Calculated properties

CaAl2Se4 (Cccm) by r²SCAN+rVV10 -> unit cell volume 697.8 Å³, number of atoms in the cell 28
PrPdSb2 (P4/nmm) by r²SCAN+rVV10 -> volume of the conventional unit cell (Z = 2) 199.1 Å³
In5PdTi4 (P4/mmm, #123) by r2SCAN -> unit cell volume 188.5 Å³, number of atoms in the cell 10
ZnP2I (P21/c, #14) by r2SCAN -> cell volume V (Z = 4) 414.6 Å³
V2NbTlO8 (Pc, #7) by r2SCAN -> cell volume (24 atoms) 388.6 Å³
WTl6O12 (R-3, #148) by r2SCAN -> volume of the conventional unit cell (hexagonal axes) 778.1 Å³, number of formula units Z 3
PbFCl-type LaOI (P4/nmm) by PBE -> unit cell volume (Z = 2) 176.6 Å³
BaReP2O8 (C2/m, #12) by r2SCAN -> volume of the unit cell 337.2 Å³, number of atoms in the cell 24, volume per atom 14.05 Å³
Mn2FeSn (Imm2) by r2SCAN -> unit cell volume 122.7 Å³, number of formula units Z 2
NiRuSi2 (P21, #4) by PET-OMat-S (machine-learned potential) -> cell volume (8 atoms) 98.05 Å³, volume per atom 12.26 Å³
In2GaAl2N5 (I-4m2) by PET-OMAD-S (machine-learned potential) -> unit cell volume 250.3 Å³, number of formula units Z 2, volume per atom 12.51 Å³
Nb3V3O8 (P-1) by r²SCAN+U -> volume of the conventional unit cell 312.2 Å³, number of atoms in the cell 28
Zn2PdCo2 (P4/mmm, #123) by r2SCAN -> unit cell volume (Z = 2) 126.1 Å³, volume per atom 12.61 Å³
alpha-MoTe2 by r²SCAN+rVV10 -> unit-cell volume (6 atoms) 154.1 Å³
FeTb2C4 (Ibam, #72) by r2SCAN -> unit cell volume 363.7 Å³, number of atoms in the cell 28
LiNaH2 (P4/mmm, #123) by PBEsol -> cell volume V 44.30 Å³, number of formula units Z 1
tetragonal Mo2B (I4/mcm) by SG4 -> unit-cell volume 143.5 Å³, number of atoms in the cell 12
Y2CrAlO6 (P4/mmm) by r²SCAN+rVV10 (remark: not the ground state) -> unit-cell volume 103.8 Å³, number of formula units Z 1
NbPb2LaO6 (Pmm2, #25) by r2SCAN -> unit cell volume (10 atoms) 174.6 Å³, volume per atom 17.46 Å³
PtNi (P-6m2, #187) by PBEsol -> cell volume 26.10 Å³, number of formula units Z 1, volume per atom 13.05 Å³
W4S5Se3 (Cm, #8) by PBE+D3(BJ) -> unit-cell volume 439.5 Å³, number of atoms in the cell 24, volume per atom 18.31 Å³
CuAcSi3 (I4mm, #107) by r2SCAN -> volume of the unit cell 188.2 Å³, number of atoms in the cell 10
Ba6SbB3O9 (I4/mcm, #140) by HSE06 -> unit cell volume (Z = 8) 2815 Å³
CdCl2·H2O (P-1, #2) by HSE06+D3 -> unit cell volume 407.0 Å³, number of atoms in the cell 24
Mo2WTa2S10 (Cm, #8) by rVV10 -> volume of the conventional unit cell (Z = 2) 569.7 Å³
NiRu2 (P-62m, #189) by PBEsol -> unit-cell volume (6 atoms) 74.69 Å³
Co5Ir4 (I4/mmm, #139) by PBEsol -> volume of the conventional unit cell 216.8 Å³, number of atoms in the cell 18, volume per atom 12.04 Å³
V7Fe (I4/mmm) by MACE-MPA-0 (machine-learned potential) -> unit cell volume (16 atoms) 207.0 Å³
Cu2OS (R-3m) by PBE -> unit cell volume (hexagonal axes, Z = 3) 142.5 Å³, volume per atom 11.87 Å³
PtSSe (Pm, #6) by rVV10 -> cell volume (Z = 4) 246.9 Å³
Hg4SeS3 (P-43m, #215) by PBEsol -> conventional cell volume 211.0 Å³, number of formula units Z 1
Rb2Au2SeTe (Amm2) by PET-MAD-S 1.6 (machine-learned potential) -> unit cell volume 434.8 Å³, number of formula units Z 2